DFT results

CaCo₃B₂ (P6/mmm, hexagonal) by DFT (r2SCAN) => (ρλ)_c 15.24 10⁻¹⁶ Ω m²
MgAgZn (I4mm, tetragonal) by DFT (PBEsol) (remark: doubtful) => (ρλ)_c 12.23 10⁻¹⁶ Ω m²
TaPd₂Zn (P4/mmm, tetragonal) by DFT (r2SCAN) => (ρλ)_c 10.77 10⁻¹⁶ Ω m²
NbCu2Al3 (P4/mmm), on the lattice of NbPd2Al3 by DFT (PBEsol) => (ρλ)_c 11.67 10⁻¹⁶ Ω m²
MgYGaGe₂ (P3m1, trigonal) by DFT (PBEsol) => (ρλ)_c 52.48 10⁻¹⁶ Ω m², Hill-averaged Poisson ratio 0.244, longitudinal wave velocity of the polycrystalline aggregate 4.909 km s⁻¹, transverse elastic wave velocity in the polycrystal 2.856 km s⁻¹, θD from the mean sound velocity 340.5 K
La₂CdCuSi₂ (P6̄m2, hexagonal) by DFT (PBEsol) => (ρλ)_c 20.88 10⁻¹⁶ Ω m², Hill-averaged Poisson ratio 0.289, longitudinal wave velocity of the polycrystalline aggregate 4.548 km s⁻¹, transverse elastic wave velocity in the polycrystal 2.477 km s⁻¹, θD from the mean sound velocity 291.7 K
HfCuIn (P6₃/mmc, hexagonal) by DFT (r2SCAN) => (ρλ)_c 5.930 10⁻¹⁶ Ω m²
CuInSn (P4₂/mmc, tetragonal), on the lattice of AuInSn by DFT (r2SCAN) => (ρλ)_c 10.99 10⁻¹⁶ Ω m²
Zr₂Ni₂GeSi (P4mm, tetragonal) by DFT (r2SCAN) => (ρλ)_c 40.39 10⁻¹⁶ Ω m²
TiRu2Al3 (P4/mmm), on the lattice of TiCo2Al3 by DFT (PBEsol) => (ρλ)_c 11.42 10⁻¹⁶ Ω m²